DFT results

Compound; Space group; Case; Functional; Remark; Result
Ca3SnN; Pm-3m; -; r2SCAN; -; magnetic moment 0.09 Bohr magnetons per atom
ZnGeO3; Pnma; -; r2SCAN; -; "compliance coefficient S11 (0 K) 3.06 1/TPa; compliance coefficient S22 (0 K) 3.45 1/TPa; compliance coefficient S33 (0 K) 3.24 1/TPa; compliance coefficient S12 (0 K) -0.93 1/TPa; compliance coefficient S13 (0 K) -0.92 1/TPa; compliance coefficient S23 (0 K) -0.79 1/TPa"
NbMoAl6; P4/mmm; -3% [001] uniaxial strain; HSEsol; -; mean atomic volume 14.8 Å^3/atom
Ba2MnO3; Immm; -; HSE06; -; lowest zone-centre optic mode frequency (negative when imaginary) 91.76 cm^-1
SrCaP2; P-62m; Si_P center, on the 2e position, fractional coordinates 0, 0, 0.19; HSE06; -; "donor level (0/+1) above Ev 0.14 eV; donor level (0/+1) below Ec 0.99 eV; acceptor level (-1/0) above Ev 0.60 eV; acceptor level (-1/0) below Ec 0.54 eV"
BaSr3Cu; Pm-3m; -; r2SCAN; -; "partial DOS of Ba 5d states at EF per eV and Ba atom 1.39; partial DOS of Sr 4d states at EF per eV and Sr atom 0.65; partial DOS of Cu 3d states at EF per eV and Cu atom 0.029"
Cu3VO4; I-42m; -; r2SCAN+rVV10; -; magnetic moment 0.00 Bohr magnetons per atom
Y3RhGa3Si2; P-62m; -; r2SCAN; -; "CIE 1976 lightness 76; redness (a*) 4; b* value -4; C* 6"
ErLuH2O2; P-4m2; temperature: 300, grain: 20; r2SCAN; -; lattice thermal conductivity along the c axis at 300 K (BTE, r2SCAN) 29.53 W/mK
Ba6NiPd (0001); P-31c; top layer a half-occupied layer of Pd, then 3 Ba; r2SCAN; -; work function φ 2.75 eV
CaPdPt2O6; Cmmm; at 300 K; r2SCAN; -; "lattice thermal conductivity along the a axis 41 W/mK; b-direction phonon thermal conductivity kph 33 W/mK; LTC along the c-axis 60 W/mK"
RbSmO2(10-14)/cubic BN(110) interface; -; -; r2SCAN+rVV10 with HSE06 band edges; 4f levels left out; "VBM of the film relative to the substrate -0.97 eV; CBM of the film relative to the substrate -1.87 eV"
CuSiAsS; R3m; electrons in the conduction band; HSE06 with spin–orbit coupling; -; "thermopower at 900 K for a doping level of 1e+18 cm⁻³ -599 μV/K; thermopower at 900 K for a doping level of 1e+19 cm⁻³ -449 μV/K; thermopower at 900 K for a doping level of 1e+20 cm⁻³ -259 μV/K; thermopower at 900 K for a doping level of 1e+21 cm⁻³ -114 μV/K"
copper magnesium tin selenide (Cu2MgSnSe4); I-4; -; MPB, on r2SCAN with the gap of HSE06; -; minimum pitch between two waveguides at 1550 nm 1129 nm
La4B4Br5; C2/m; -; r2SCAN+rVV10; -; "width of the energy range where the principal components of Re ε differ in sign 0.82 eV; ⟨ε2^inter⟩ (800–2500 nm) 4.2"
zinc-blende InAs; F-43m; interstitial Ru, in the growth that favours it most; r2SCAN+rVV10 with HSE06 band edges; further charges may be stable; "defect formation energy ΔHD,q (q = +4, EF = EV) 3.72 eV; defect formation energy ΔHD,q (q = +3, EF = EV) 3.34 eV; defect formation energy ΔHD,q (q = +2, EF = EV) 3.06 eV; defect formation energy ΔHD,q (q = +1, EF = EV) 3.11 eV"